{"formula": "intermetallic TiMn5Ga3Sn", "sg": "R3m, No. 160", "xc": "r²SCAN+rVV10", "total magnetic moment [μB per formula unit]": 15.75}
{"formula": "intermetallic MnFe2Ni3", "sg": "P4/nmm, No. 129", "xc": "HSE", "remark": "another spin order may be lower", "net magnetic moment [μB per formula unit]": 11.45}
{"formula": "yttrium iodide (YI3)", "sg": "R-3c, No. 167", "xc": "r²SCAN", "total spin moment per formula unit [μB]": 0.00}
{"formula": "cobalt mercury carbide (Co3HgC)", "sg": "Pm-3m, No. 221", "xc": "PW91", "remark": "another spin order may be lower", "total spin moment [μB/formula unit]": 1.26}